Ga<sub>2</sub>FeGeO<sub>6</sub> (space group C2/c) by r2SCAN+U => Fe 3d orbital occupancy per atom 6.2, Fe 3d-band center vs. VBM (occupied states) -3.34 eV, Ga 4s orbital occupancy per atom 0.5, Ga 4s-band center vs. VBM (occupied states) -7.92 eV, Ga 4p orbital occupancy per atom 0.8, Ga 4p-band center vs. VBM (occupied states) -5.76 eV
Fe<sub>2</sub>LaP<sub>2</sub> (space group I4/mmm) by r2SCAN meta-GGA => La 5d orbital occupancy per atom 2.2, La 4f orbital occupancy per atom 0.2, centroid of the occupied La 4f PDOS (E<sub>F</sub> = 0) -2.13 eV, Fe 3d orbital occupancy per atom 6.8, centroid of the occupied Fe 3d PDOS (E<sub>F</sub> = 0) -2.87 eV, P 3p orbital occupancy per atom 3.8
Zn<sub>11</sub>Sc (space group I4<sub>1</sub>/amd) by r2SCAN meta-GGA => Sc 3d orbital occupancy per atom 2.3, centroid of the occupied Sc 3d PDOS (E<sub>F</sub> = 0) -1.76 eV, Zn 3d orbital occupancy per atom 10, centroid of the occupied Zn 3d PDOS (E<sub>F</sub> = 0) -8.10 eV
UZr2F12 (space group #12) by r2SCAN+U => U 6d orbital occupancy per atom 1.1, U 6d-band center vs. VBM (occupied states) -5.63 eV, U 5f orbital occupancy per atom 2.5, U 5f-band center vs. VBM (occupied states) -0.88 eV, Zr 4d orbital occupancy per atom 1.4, Zr 4d-band center vs. VBM (occupied states) -5.71 eV
ScMn4As2 (space group P42/mnm) by r2SCAN meta-GGA => As 4p orbital occupancy per atom 4.1, centroid of the occupied As 4p PDOS (E<sub>F</sub> = 0) -4.72 eV
GaMn<sub>2</sub>CrC (space group P4/mmm) by r2SCAN meta-GGA => Ga 4p orbital occupancy per atom 2.6, centroid of the occupied Ga 4p PDOS (E<sub>F</sub> = 0) -3.13 eV, C 2p orbital occupancy per atom 3.5, centroid of the occupied C 2p PDOS (E<sub>F</sub> = 0) -4.67 eV
Co<sub>12</sub>Fe<sub>5</sub>La<sub>2</sub> (space group R-3m) by r2SCAN meta-GGA => La 5d orbital occupancy per atom 2.6, centroid of the occupied La 5d PDOS (E<sub>F</sub> = 0) -2.63 eV, La 4f orbital occupancy per atom 0.2, centroid of the occupied La 4f PDOS (E<sub>F</sub> = 0) -1.86 eV, Fe 3d orbital occupancy per atom 6.7, centroid of the occupied Fe 3d PDOS (E<sub>F</sub> = 0) -2.90 eV
In<sub>3</sub>Y<sub>2</sub>La<sub>3</sub> (space group Immm) by r2SCAN meta-GGA => In 5s orbital occupancy per atom 1.2, centroid of the occupied In 5s PDOS (E<sub>F</sub> = 0) -5.39 eV, In 5p orbital occupancy per atom 2.1, centroid of the occupied In 5p PDOS (E<sub>F</sub> = 0) -1.46 eV
InMnNaCl<sub>6</sub> (space group P4<sub>2</sub>nm) by r2SCAN+U+rVV10 => Mn 3d orbital occupancy per atom 5.2, Mn 3d-band center vs. VBM (occupied states) -2.54 eV, In 5s orbital occupancy per atom 0.8, In 5s-band center vs. VBM (occupied states) -6.62 eV, In 5p orbital occupancy per atom 1.4, Cl 3p orbital occupancy per atom 5.6
TiFe<sub>2</sub>Ba<sub>3</sub>O<sub>9</sub> (space group P6<sub>3</sub>mc) by r2SCAN+U => Ba 5p orbital occupancy per atom 5.9, Ba 5p-band center vs. VBM (occupied states) -10.32 eV, Fe 3d orbital occupancy per atom 5.6, Fe 3d-band center vs. VBM (occupied states) -5.63 eV, Ti 3d orbital occupancy per atom 2.0, Ti 3d-band center vs. VBM (occupied states) -2.96 eV
InZrSc<sub>2</sub>N (space group P4/mmm) by r2SCAN meta-GGA => Sc 3d orbital occupancy per atom 1.8, centroid of the occupied Sc 3d PDOS (E<sub>F</sub> = 0) -2.33 eV, Zr 4d orbital occupancy per atom 2.9, centroid of the occupied Zr 4d PDOS (E<sub>F</sub> = 0) -2.41 eV, In 5s orbital occupancy per atom 1.2, centroid of the occupied In 5s PDOS (E<sub>F</sub> = 0) -6.56 eV
La<sub>5</sub>Ge<sub>3</sub>N<sub>9</sub> (space group Aea2) by r2SCAN meta-GGA => Ge 4p orbital occupancy per atom 1.2, Ge 4p-band center vs. VBM (occupied states) -3.85 eV, N 2p orbital occupancy per atom 4.1, N 2p-band center vs. VBM (occupied states) -1.96 eV